BSE on r²SCAN gives imiterite Ag₂HgS₂ a linear dichroism at the S 1s absorption edge of 0.36 Mb and a redshift of the first sulfur K-edge peak from the conduction band onset by the Bethe-Salpeter equation of -0.7 eV.